DFT results

BiSbS3 in P21/m was studied in PET-OMAD-S (machine-learned potential) (remark: without LO-TO splitting), where its highest zone-center phonon frequency equals 312 cm-1.